Cd5 Pb1 S1 Se5 (space group R3) was studied in GGA-PBEsol (remark: without LO-TO splitting), where its highest zone-center phonon frequency equals 245 cm-1.
Within GGA-PBEsol, CaCo3ZnAl (space group P2/m) (remark: without LO-TO splitting) is found to have a highest zone-center phonon frequency of 382 cm-1.
Within GGA-PBEsol, C1 N3 Zr4 (space group Amm2) (remark: without LO-TO splitting) is found to have a highest zone-center phonon frequency of 619 cm-1.
Within HSE, Cd3 In1 (space group Pm-3m) (remark: without LO-TO splitting) is found to have a highest zone-center phonon frequency of 115 cm-1.
Cs2 H1 I1 (space group P4/mbm) (+1% biaxial strain in the (001) plane) was studied in PET-OMAD-S+D3(BJ) (machine-learned potential) (remark: without LO-TO splitting), where its highest zone-center phonon frequency equals 653 cm-1.
Hg1 O4 Zn3 (space group Pmn21) was studied in r²SCAN (remark: without LO-TO splitting), where its highest zone-center phonon frequency equals 541 cm-1.
Within r²SCAN+rVV10, Mg1 Te2 Zn1 (space group Pna21) (remark: without LO-TO splitting) is found to have a highest zone-center phonon frequency of 263 cm-1.
Within r²SCAN+U, LuWO4 (space group I41/a) (remark: has imaginary modes; without LO-TO splitting) is found to have a highest zone-center phonon frequency of 834 cm-1.